K3Cu2MgF9 in Pmmm by r²SCAN+U → energy above hull (E_hull) 24 meV atom⁻¹, density 3.77 g/cm³